Q: What does PET-OMAD-S (machine-learned potential) give for barium dihydride [No. 225]?
A: The cell volume V (12 atoms) is 242.7 Å³.